Computed values

At the HSE06 level, In3AlSb2As2 [No. 25] shows a unit cell volume of 241.0 Å³ and a number of formula units Z of 1.
According to r2SCAN, LiPtAg [No. 216] has a unit cell volume (Z = 4) of 228.7 Å³.